Computed values

With DFT-r2SCAN, we obtain for ZrS₂ (P2₁/m, no. 11) (at 600 K) a lattice thermal conductivity κL of an individual 100 nm crystallite along the a axis of 2.3 W m-1 K-1, a b-axis lattice thermal conductivity of a single 100 nm grain of 3.7 W m-1 K-1 and an intragranular κ_lat along the c axis (grain size 100 nm) of 4.0 W m-1 K-1.
With DFT-r2SCAN, we obtain for Al(TeO₃)F (P2₁/c, no. 14) (at 600 K) a lattice thermal conductivity κL of an individual 100 nm crystallite along the a axis of 3.3 W m-1 K-1, a b-axis lattice thermal conductivity of a single 100 nm grain of 3.5 W m-1 K-1 and an intragranular κ_lat along the c axis (grain size 100 nm) of 3.5 W m-1 K-1.
With DFT-r2SCAN, we obtain for SrAg2O4 (I41/a) (at 300 K) a lattice thermal conductivity κL of an individual 100 nm crystallite along the a axis of 7.3 W m-1 K-1, a b-axis lattice thermal conductivity of a single 100 nm grain of 7.3 W m-1 K-1 and an intragranular κ_lat along the c axis (grain size 100 nm) of 8.5 W m-1 K-1.
Calculations on stannite-type Cu₂FeGeS₄ (at 300 K) with DFT-r2SCAN yield a lattice thermal conductivity κL of an individual 100 nm crystallite along the a axis of 4.1 W m-1 K-1, a b-axis lattice thermal conductivity of a single 100 nm grain of 4.1 W m-1 K-1 and an intragranular κ_lat along the c axis (grain size 100 nm) of 3.6 W m-1 K-1.
With DFT-r2SCAN, we obtain for Ag₂MnGeS₄ (I-4, no. 82) (at 300 K) a lattice thermal conductivity κL of an individual 100 nm crystallite along the a axis of 0.61 W m-1 K-1, a b-axis lattice thermal conductivity of a single 100 nm grain of 0.61 W m-1 K-1 and an intragranular κ_lat along the c axis (grain size 100 nm) of 0.52 W m-1 K-1.
With DFT-r2SCAN, we obtain for Si (C2/m, no. 12) (at 300 K) a lattice thermal conductivity κL of an individual 100 nm crystallite along the a axis of 14 W m-1 K-1, a b-axis lattice thermal conductivity of a single 100 nm grain of 32 W m-1 K-1 and an intragranular κ_lat along the c axis (grain size 100 nm) of 18 W m-1 K-1.
With DFT-r2SCAN, we obtain for Cu₂Ge₃O₈ (C2/m, no. 12) (at 600 K) a lattice thermal conductivity κL of an individual 100 nm crystallite along the a axis of 3.1 W m-1 K-1, a b-axis lattice thermal conductivity of a single 100 nm grain of 4.7 W m-1 K-1 and an intragranular κ_lat along the c axis (grain size 100 nm) of 4.1 W m-1 K-1.
With r2SCAN+rVV10, we obtain for Sr3US6 (R-3c) (at 600 K) a lattice thermal conductivity κL of an individual 100 nm crystallite along the a axis of 0.91 W m-1 K-1, a b-axis lattice thermal conductivity of a single 100 nm grain of 0.91 W m-1 K-1 and an intragranular κ_lat along the c axis (grain size 100 nm) of 0.64 W m-1 K-1.
With DFT-r2SCAN, we obtain for Ho₂SiO₄S (Pbcm, no. 57) (at 300 K) a lattice thermal conductivity κL of an individual 100 nm crystallite along the a axis of 2.1 W m-1 K-1, a b-axis lattice thermal conductivity of a single 100 nm grain of 3.8 W m-1 K-1 and an intragranular κ_lat along the c axis (grain size 100 nm) of 2.1 W m-1 K-1.
With r2SCAN+U, we obtain for MgNiPt₂O₆ (Cmmm, no. 65) (at 600 K) a lattice thermal conductivity κL of an individual 100 nm crystallite along the a axis of 7.0 W m-1 K-1, a b-axis lattice thermal conductivity of a single 100 nm grain of 5.6 W m-1 K-1 and an intragranular κ_lat along the c axis (grain size 100 nm) of 11 W m-1 K-1.
Calculations on Y₃MgAlS₇ (P6₃, no. 173) (at 300 K) with DFT-r2SCAN yield a lattice thermal conductivity κL of an individual 100 nm crystallite along the a axis of 1.2 W m-1 K-1, a b-axis lattice thermal conductivity of a single 100 nm grain of 1.2 W m-1 K-1 and an intragranular κ_lat along the c axis (grain size 100 nm) of 2.0 W m-1 K-1.
With DFT-r2SCAN, we obtain for ZnAs (P-1, no. 2) (at 300 K) (remark: metallic, and in good metals electrons carry most of the heat; the lattice part leaves out scattering by electrons, so may be too high) a lattice thermal conductivity κL of an individual 100 nm crystallite along the a axis of 3.7 W m-1 K-1, a b-axis lattice thermal conductivity of a single 100 nm grain of 3.2 W m-1 K-1 and an intragranular κ_lat along the c axis (grain size 100 nm) of 1.8 W m-1 K-1.
With DFT-r2SCAN, we obtain for Mn2GeS4 (Pnma) (at 600 K) a lattice thermal conductivity κL of an individual 100 nm crystallite along the a axis of 0.81 W m-1 K-1, a b-axis lattice thermal conductivity of a single 100 nm grain of 1.1 W m-1 K-1 and an intragranular κ_lat along the c axis (grain size 100 nm) of 1.3 W m-1 K-1.
Calculations on ordered Ba₀.₅Ca₀.₅Te (R-3m, no. 166) (at 600 K) with r2SCAN+rVV10 yield a lattice thermal conductivity κL of an individual 100 nm crystallite along the a axis of 1.7 W m-1 K-1, a b-axis lattice thermal conductivity of a single 100 nm grain of 1.7 W m-1 K-1 and an intragranular κ_lat along the c axis (grain size 100 nm) of 1.9 W m-1 K-1.
With DFT-r2SCAN, we obtain for Ca₃Al₂P₄ (C2/c, no. 15) (at 300 K) a lattice thermal conductivity κL of an individual 100 nm crystallite along the a axis of 1.9 W m-1 K-1, a b-axis lattice thermal conductivity of a single 100 nm grain of 2.1 W m-1 K-1 and an intragranular κ_lat along the c axis (grain size 100 nm) of 1.8 W m-1 K-1.
With r2SCAN+rVV10, we obtain for Cs₃Na₂SnP₃ (Cmce, no. 64) (at 300 K) a lattice thermal conductivity κL of an individual 100 nm crystallite along the a axis of 0.76 W m-1 K-1, a b-axis lattice thermal conductivity of a single 100 nm grain of 0.85 W m-1 K-1 and an intragranular κ_lat along the c axis (grain size 100 nm) of 0.51 W m-1 K-1.
With DFT-r2SCAN, we obtain for ordered Ge₀.₅Si₀.₅S₂ (I-4, no. 82) (at 600 K) a lattice thermal conductivity κL of an individual 100 nm crystallite along the a axis of 2.9 W m-1 K-1, a b-axis lattice thermal conductivity of a single 100 nm grain of 2.9 W m-1 K-1 and an intragranular κ_lat along the c axis (grain size 100 nm) of 3.4 W m-1 K-1.
With r2SCAN+U, we obtain for SrNi₂(AsO₄)₂ (R-3, no. 148) (at 300 K) a lattice thermal conductivity κL of an individual 100 nm crystallite along the a axis of 1.9 W m-1 K-1, a b-axis lattice thermal conductivity of a single 100 nm grain of 1.9 W m-1 K-1 and an intragranular κ_lat along the c axis (grain size 100 nm) of 1.1 W m-1 K-1.
With DFT-r2SCAN, we obtain for Cr2VS4 (Cm) (at 600 K) a lattice thermal conductivity κL of an individual 100 nm crystallite along the a axis of 3.2 W m-1 K-1, a b-axis lattice thermal conductivity of a single 100 nm grain of 4.5 W m-1 K-1 and an intragranular κ_lat along the c axis (grain size 100 nm) of 3.4 W m-1 K-1.
Calculations on MgS (R3m, no. 160) (at 600 K) with DFT-r2SCAN yield a lattice thermal conductivity κL of an individual 100 nm crystallite along the a axis of 10 W m-1 K-1, a b-axis lattice thermal conductivity of a single 100 nm grain of 10 W m-1 K-1 and an intragranular κ_lat along the c axis (grain size 100 nm) of 9.1 W m-1 K-1.
With r2SCAN+U, we obtain for MnCrF₄ (P2₁/c, no. 14) (at 300 K) a lattice thermal conductivity κL of an individual 100 nm crystallite along the a axis of 4.0 W m-1 K-1, a b-axis lattice thermal conductivity of a single 100 nm grain of 2.6 W m-1 K-1 and an intragranular κ_lat along the c axis (grain size 100 nm) of 2.3 W m-1 K-1.
Calculations on SrMo₂O₂(P₂O₇)₂ (P2₁/c, no. 14) (at 300 K) with r2SCAN+U yield a lattice thermal conductivity κL of an individual 100 nm crystallite along the a axis of 1.3 W m-1 K-1, a b-axis lattice thermal conductivity of a single 100 nm grain of 1.4 W m-1 K-1 and an intragranular κ_lat along the c axis (grain size 100 nm) of 1.4 W m-1 K-1.
With r2SCAN+rVV10, we obtain for Y₂Te₂S (Ibam, no. 72) (at 600 K) a lattice thermal conductivity κL of an individual 100 nm crystallite along the a axis of 0.76 W m-1 K-1, a b-axis lattice thermal conductivity of a single 100 nm grain of 0.92 W m-1 K-1 and an intragranular κ_lat along the c axis (grain size 100 nm) of 0.85 W m-1 K-1.
Calculations on Ac₂O₂Se (P-3m1, no. 164) (at 600 K) with DFT-r2SCAN yield a lattice thermal conductivity κL of an individual 100 nm crystallite along the a axis of 3.8 W m-1 K-1, a b-axis lattice thermal conductivity of a single 100 nm grain of 3.8 W m-1 K-1 and an intragranular κ_lat along the c axis (grain size 100 nm) of 2.4 W m-1 K-1.
Calculations on Ho₃TaO₇ (C222₁, no. 20) (at 300 K) with DFT-r2SCAN yield a lattice thermal conductivity κL of an individual 100 nm crystallite along the a axis of 1.6 W m-1 K-1, a b-axis lattice thermal conductivity of a single 100 nm grain of 1.9 W m-1 K-1 and an intragranular κ_lat along the c axis (grain size 100 nm) of 2.4 W m-1 K-1.
With r2SCAN+rVV10, we obtain for ordered Cd₀.₂₅Zn₀.₇₅Se (Amm2, no. 38) (at 300 K) a lattice thermal conductivity κL of an individual 100 nm crystallite along the a axis of 4.5 W m-1 K-1, a b-axis lattice thermal conductivity of a single 100 nm grain of 3.5 W m-1 K-1 and an intragranular κ_lat along the c axis (grain size 100 nm) of 3.4 W m-1 K-1.
With r2SCAN+U, we obtain for CuFe₂(AsO₄)₂(OH)₂ (P-1, no. 2) (at 300 K) a lattice thermal conductivity κL of an individual 100 nm crystallite along the a axis of 2.8 W m-1 K-1.
Calculations on Sr₃Al₂P₄ (Pnnm, no. 58) (at 300 K) with r2SCAN+rVV10 yield a lattice thermal conductivity κL of an individual 100 nm crystallite along the a axis of 1.9 W m-1 K-1, a b-axis lattice thermal conductivity of a single 100 nm grain of 1.9 W m-1 K-1 and an intragranular κ_lat along the c axis (grain size 100 nm) of 4.6 W m-1 K-1.
With r2SCAN+rVV10, we obtain for SbTeI (C2/m) (at 300 K) a lattice thermal conductivity κL of an individual 100 nm crystallite along the a axis of 0.35 W m-1 K-1, a b-axis lattice thermal conductivity of a single 100 nm grain of 2.0 W m-1 K-1 and an intragranular κ_lat along the c axis (grain size 100 nm) of 0.44 W m-1 K-1.
With DFT-r2SCAN, we obtain for BaCuP (P-6m2) (at 300 K) a lattice thermal conductivity κL of an individual 100 nm crystallite along the a axis of 2.5 W m-1 K-1, a b-axis lattice thermal conductivity of a single 100 nm grain of 2.5 W m-1 K-1 and an intragranular κ_lat along the c axis (grain size 100 nm) of 3.6 W m-1 K-1.
With DFT-r2SCAN, we obtain for Al(SeO₄)F (C2/c, no. 15) (at 300 K) a lattice thermal conductivity κL of an individual 100 nm crystallite along the a axis of 4.8 W m-1 K-1, a b-axis lattice thermal conductivity of a single 100 nm grain of 4.8 W m-1 K-1 and an intragranular κ_lat along the c axis (grain size 100 nm) of 5.0 W m-1 K-1.
With DFT-r2SCAN, we obtain for La₂SnS₅ (Pbam, no. 55) (at 600 K) a lattice thermal conductivity κL of an individual 100 nm crystallite along the a axis of 0.74 W m-1 K-1, a b-axis lattice thermal conductivity of a single 100 nm grain of 0.86 W m-1 K-1 and an intragranular κ_lat along the c axis (grain size 100 nm) of 1.5 W m-1 K-1.